Within LDA, AgAl₂Cu₂Pt₃ [Pmmm, #47] is found to have an energy of formation of -0.55 eV/atom.

Within HSE06, In₂Rh [P4/mmm, #123] is found to have an energy of formation of -0.50 eV/atom.

Co₂GaNi [P4/mmm, #123] was studied in GAM, where its energy of formation equals -0.23 eV/atom.

VFe2Ni9 [Immm] was studied in r²SCAN (remark: doubtful), where its energy of formation equals -0.12 eV/atom.

Within r2SCAN+SOC, CMo₂NRu₂ [Imm2, #44] (remark: doubtful: it includes the strain energy of another functional's geometry) is found to have an energy of formation of 0.10 eV/atom.

Within PET-MAD-S 1.6 (machine-learned potential), AgAlSTe [I2₁2₁2₁, #24] is found to have an energy of formation of -0.66 eV/atom.

Cu₂ZnZr₂ [P4/mbm, #127] was studied in r²SCAN, where its energy of formation equals -0.19 eV/atom.

AuZn [P31m, #157] was studied in r²SCAN, where its energy of formation equals -0.23 eV/atom. Measurements on AuZn (Pm-3m) find a formation enthalpy of -46.1 kJ/mol, or -0.239 eV/atom (298 K).